Calculated properties

When Nb (Im-3m) is calculated with PBEsol, the unit cell volume is 35.16 Å³, the number of atoms in the cell is 2 and the volume per atom is 17.58 Å³.
We ran PBEsol on Nb2Zr2Sr2BaO12 (No. 160) and found that its unit cell volume (hexagonal axes) is 800.4 Å³ and its number of formula units Z is 3.
When NaAlGe (P4/nmm) is calculated with vdW-DF-cx, the unit cell volume (Z = 2) is 127.9 Å³ and the volume per atom is 21.31 Å³.
When Cr2W3N5 (P-6m2) is calculated with PBE, the unit cell volume (Z = 1) is 95.88 Å³.
When MoWTaTi (No. 35) is calculated with WC, the unit cell volume is 128.7 Å³ and the number of formula units Z is 2.
When MgPdCuAl (F-43m) is calculated with r2SCAN, the unit cell volume is 230.1 Å³, the number of atoms in the cell is 16 and the volume per atom is 14.38 Å³.
When PtPdTa6 (No. 200) is calculated with revTPSS, the unit cell volume (8 atoms) is 135.9 Å³.
We ran PET-OMat-S (machine-learned potential) on SnRh4Sc2Ge (No. 129) and found that its unit cell volume (16 atoms) is 256.1 Å³ and its volume per atom is 16.01 Å³.
When Al2Cr (No. 191) is calculated with HSE06, the unit cell volume is 40.19 Å³, the number of formula units Z is 1 and the volume per atom is 13.40 Å³.
When Zn2TiSi (No. 123) is calculated with r2SCAN, the unit cell volume is 56.07 Å³ and the number of atoms in the cell is 4.
When InLa2N (No. 194) is calculated with r2SCAN, the unit cell volume (8 atoms) is 205.8 Å³.
When Li2IrBr6 (R-3) is calculated with optPBE-vdW, the unit cell volume (hexagonal axes) is 689.7 Å³ and the number of formula units Z is 3.
We ran PBEsol on B2 RuAl (Pm-3m) and found that its unit cell volume is 26.38 Å³ and its number of formula units Z is 1.
When Zn2CdSe3 (No. 157) is calculated with PET-OMAD-S (machine-learned potential), the unit cell volume is 290.4 Å³ and the number of formula units Z is 2.
We ran r2SCAN+rVV10 on Tl5Se2I (No. 140) and found that its unit cell volume (32 atoms) is 1017 Å³.
We ran r2SCAN on ThLa23OTe46 (No. 1) and found that its unit cell volume (71 atoms) is 2320 Å³ and its volume per atom is 32.67 Å³.
We ran MACE-MPA-0 (machine-learned potential) on AlSr (No. 166) and found that its unit cell volume (hexagonal axes) is 440.8 Å³ and its number of formula units Z is 6.
When TiGe (No. 216) is calculated with r2SCAN, the unit cell volume is 197.3 Å³ and the number of formula units Z is 4.
When CaIrO3 (calcium iridate) (No. 14) is calculated with r2SCAN, the unit cell volume (Z = 6) is 358.2 Å³.
We ran r2SCAN on GaCo6B2 (No. 71) and found that its unit cell volume is 346.3 Å³, its number of formula units Z is 4 and its volume per atom is 9.620 Å³.
When ZnNb4SiC2 (No. 187) is calculated with PBEsol, the unit cell volume (8 atoms) is 111.7 Å³.
When Al4Au3Ru (No. 123) is calculated with r2SCAN, the unit cell volume (Z = 1) is 121.5 Å³.
When In3N (No. 115) is calculated with r2SCAN, the unit cell volume (8 atoms) is 168.6 Å³.
When Nb3MnS6 (No. 182) is calculated with r2SCAN, the unit cell volume (20 atoms) is 369.0 Å³.